compound  symmetry  case  theory  remark  result
CdCo7O8  P3m1  -  MACE-MPA-0 (machine-learned potential)  not the ground state  second-order elastic constant C$_{44}$ 33.17 GPa; Poisson's ratio ν$_H$ in the Hill approximation 0.377; polycrystalline longitudinal elastic wave velocity v$_l$ 6.178 km s⁻¹; isotropic aggregate V$_S$ 2.747 km s⁻¹; θ$_D$ from the mean sound velocity 393.7 K
junction between GaAs$_{0.8125}$P$_{0.1875}$ and In$_{0.125}$Ga$_{0.875}$As, strained to GaAs (001)  -  -  HSE06 + SOC  -  conduction band step from GaAs$_{0.8125}$P$_{0.1875}$ to In$_{0.125}$Ga$_{0.875}$As -0.249 eV; valence band step from In$_{0.125}$Ga$_{0.875}$As to GaAs$_{0.8125}$P$_{0.1875}$ -0.121 eV; computed band gap of GaAs$_{0.8125}$P$_{0.1875}$ 1.46 eV; computed band gap of In$_{0.125}$Ga$_{0.875}$As 1.09 eV
SrCuS$_2$  No. 129  -  r2SCAN meta-GGA  -  spectral reflectance R(λ) at 450 nm 13 %; spectral reflectance R(λ) at 550 nm 13 %; spectral reflectance R(λ) at 633 nm 18 %; spectral reflectance R(λ) at 650 nm 19 %
K$_2$U$_2$VSe$_6$  No. 12  -  r²SCAN+rVV10  -  onset of opposite-spin states below the top of the valence band 1.51 eV; energy of the other spin channel's band edge above the conduction band minimum 1.11 eV
AcInO$_3$  No. 62  -  r2SCAN meta-GGA  -  electron effective mass 0.36 m0
SrPt$_2$CuGa  No. 119  -  r2SCAN meta-GGA  -  average Bader volume of Sr 17.6 Å³; average Bader volume of Pt 25.3 Å³; average Bader volume of Cu 13.9 Å³; average Bader volume of Ga 14.7 Å³
In$_2$NpO$_6$  No. 136  -  r2SCAN meta-GGA  -  magnetization M 0.00 μB per atom
substitutional N on the Ge or Si site at the SiO$_2$/Si$_{0.5}$Ge$_{0.5}$(001) heterointerface  -  2D concentration of 0.81×10¹⁴ atoms per cm²  r2SCAN meta-GGA  another sort of site lies lower; an idealized interface; this method failed its lab check  segregation energy from bulk Si$_{0.5}$Ge$_{0.5}$ -1.95 eV; upward shift of the SiO$_2$ band edges relative to those of Si$_{0.5}$Ge$_{0.5}$ caused by the dopant -0.05 eV